First-principles data

amorphous SiO2-Al2O3-Li2O-BaO (molar ratio 61:18.8:11:9.1) by r2SCAN+rVV10 (remark: a learned potential made the glass; this method failed its lab check; its conductivities tend to be low) => thermal conductivity at 600 K from Allen-Feldman theory 1.12 W/m·K
amorphous Se60As34In6 by r2SCAN+rVV10 (remark: a learned potential made the glass; this method failed its lab check; its conductivities tend to be low) => thermal conductivity at 600 K from Allen-Feldman theory 0.151 W/m·K
amorphous HfO2-Al2O3 (molar ratio 91.3:8.7) by r2SCAN+rVV10 (remark: a learned potential made the glass; this method failed its lab check; its conductivities tend to be low) => thermal conductivity at 600 K from Allen-Feldman theory 1.03 W/m·K
amorphous ZrO2-HfO2-La2O3 (molar ratio 52.1:43.8:4.2) by r2SCAN+rVV10 (remark: a learned potential made the glass; this method failed its lab check; its conductivities tend to be low) => thermal conductivity at 100 K from Allen-Feldman theory 0.439 W/m·K, thermal conductivity at 150 K from Allen-Feldman theory 0.618 W/m·K, thermal conductivity at 200 K from Allen-Feldman theory 0.749 W/m·K, thermal conductivity at 250 K from Allen-Feldman theory 0.842 W/m·K, thermal conductivity at 400 K from Allen-Feldman theory 0.988 W/m·K, thermal conductivity at 500 K from Allen-Feldman theory 1.03 W/m·K
amorphous HfO2-Y2O3 (molar ratio 96.9:3.1) by r2SCAN+rVV10 (remark: a learned potential made the glass; this method failed its lab check; its conductivities tend to be low) => thermal conductivity at 600 K from Allen-Feldman theory 0.989 W/m·K
amorphous HfO2-Al2O3-TiO2 (molar ratio 69.4:17.6:12.9) by r2SCAN+rVV10 (remark: a learned potential made the glass; this method failed its lab check; its conductivities tend to be low) => thermal conductivity at 100 K from Allen-Feldman theory 0.368 W/m·K, thermal conductivity at 150 K from Allen-Feldman theory 0.533 W/m·K, thermal conductivity at 200 K from Allen-Feldman theory 0.666 W/m·K, thermal conductivity at 250 K from Allen-Feldman theory 0.766 W/m·K, thermal conductivity at 400 K from Allen-Feldman theory 0.935 W/m·K, thermal conductivity at 500 K from Allen-Feldman theory 0.990 W/m·K
amorphous Hf73Lu16Al11 oxynitride with 50% N by r2SCAN+rVV10 (remark: a learned potential made the glass; this method failed its lab check; its conductivities tend to be low) => thermal conductivity at 600 K from Allen-Feldman theory 0.903 W/m·K
amorphous (TeO2)0.7(WO3)0.19(Na2O)0.07(Nb2O5)0.04 by r2SCAN+rVV10 (remark: a learned potential made the glass; this method failed its lab check; its conductivities tend to be low) => thermal conductivity at 600 K from Allen-Feldman theory 0.577 W/m·K